| Crystal | Symmetry | Theory | Ba RMS displacement per axis at 298 K [angstrom] | In RMS displacement per axis at 298 K [angstrom] | Mo RMS displacement per axis at 298 K [angstrom] | O RMS displacement per axis at 298 K [angstrom] |
|---|---|---|---|---|---|---|
| Ba2InMoO6 | I4/mmm | r2SCAN+U | 0.080 | 0.056 | 0.054 | 0.096 |